At the r2SCAN level, BaSr2TeO6 (space group R-3) shows a modulus of the oxygen nuclear quadrupole coupling e²Qq/h of 6.29 MHz and a highest nuclear quadrupole resonance frequency of oxygen of 1.87 MHz.

According to r2SCAN, ZnGaAlSe4 (space group I-4) (at 600 K) has a median MFP of heat-carrying phonons of 52 nm, a median phonon group velocity (heat-carrying modes) of 2.2 km s⁻¹ and a median relaxation time of heat-carrying phonons of 22 ps.

According to r2SCAN, SrMnIrP2 (space group I-4m2) has a ΔH_f of -0.9 eV per atom.

At the GFN1-xTB (tight binding) level, Ga3AlNAs3 (space group Pm) (+1% (001) biaxial strain, out-of-plane dimension fixed) shows a strain energy E_s of 1.912 meV per atom and a mean in-plane stress σ_∥ (positive = tensile) of 1.461 GPa.

According to dielectric-dependent PBE0, the GaN/amorphous Si0.9Al0.1O1.95 interface (remark: a learned potential made the glass) has a calculated band gap of the dielectric of 9.32 eV.

According to optB88-vdW, CoZn5 (space group R32) has a lowest ω_opt(Γ) (< 0 if imaginary) of 75.84 cm-1.

According to r²SCAN+SOC, ReO3-type UO3 (remark: The undoped crystal's own electrons and holes change the coefficient by 10 μV/K or more up to 10¹⁸ per cm³ at 900 K, and the second set's often at heavier doping and lower temperature too. Those values hang on the gap, and on giving electrons and holes the same relaxation time. r2SCAN usually makes a gap too narrow. HSE06 gives these bands a gap of 2.39 eV) has an intrinsic conductivity normalised by the relaxation time τ at 600 K of 0.00063 ×10¹⁸ per Ω m s and an intrinsic conductivity normalised by the relaxation time τ at 900 K of 0.032 ×10¹⁸ per Ω m s.

When Ta (bcc, Im-3m) is measured, the work function is 4.8 eV (single crystal, (110) face, thermionic emission). At the PBEsol level, a (110) slab of beta-Ta (space group P42/mnm) shows an E_vac − E_F of 4.3 eV.

According to r2SCAN, the (100) surface of UCu4Ag (space group F-43m) (ending in half a plane of Ag over 2 Cu) has an E_vac − E_F of 4.3 eV.

According to r²SCAN+rVV10, La2InBi4 (space group P-4m2) has a real permittivity ε′ at 633 nm of 7.6 and an imaginary part of the relative permittivity at 633 nm of 20.

According to r2SCAN, BaPd2Ga2 (space group C2/c) has a nearest-neighbour bond length d(Pd–Ga) of 2.49 Å and a nearest-neighbour bond length d(Ba–Pd) of 3.28 Å.

According to r²SCAN+U, KLuNiO3 (space group Cmcm) has an energy above the convex hull of 186 meV per atom and a crystal density of 5.65 g cm⁻³.

According to HSE06, substitutional Ru on the In site (Ru_In) in indium-gallium-zinc-oxygen glass (14.3 at.% In, 14.3 at.% Ga, 14.3 at.% Zn and 57.1 at.% O) (remark: this method missed its lab check; a learned potential made the glass; only 2 of 6 sites gave a value) has a trap level σ over sites (vertical transition +2 → +3, energies from E_v) of 0.14 eV.

At the r2SCAN level, ScHfCu2Sn2 (space group P3m1) shows a volume-normalised absorption cross-section of a small spherical particle in water over 400–700 nm of 12 μm²/μm³ and a volume-normalised absorption cross-section of a small spherical particle in water over 700–1350 nm of 3.7 μm²/μm³.

At the r²SCAN+U level, InGaVF6 (space group P312) (evaluated at temperature T = 300 K) shows a third-order force as a percentage of the second-order force for classical thermal displacements of 21, a percentage contribution of four-phonon processes to the scattering of heat-carrying phonons of 31 and a tunnelling contribution as a percentage of thermal conductivity of 23.

At the r2SCAN level, Ca8GaGe2 (space group C2/m) (remark: metallic, and in good metals electrons carry most of the heat) shows a bulk-to-shear modulus ratio of 1.70, a longitudinal sound velocity of 4.38 km s⁻¹, a speed of sound (transverse waves) of 2.51 km s⁻¹, a v_m of 2.79 km s⁻¹, a T_Debye of 266 K and a κ_min of 0.54 W/mK.